DFT results

Within r2SCAN+rVV10, Na₄Ag₃Br₈ (C2/m) is found to have a ρλ product along the least favorable axis of 54.8 ×10⁻¹⁶ Ω m² and a degree of transport spin polarisation of -4 %.

Within r2SCAN meta-GGA, MnFe₂PtN (P4/mmm) is found to have a ρλ product along the least favorable axis of 16.1 ×10⁻¹⁶ Ω m² and a degree of transport spin polarisation of 7 %.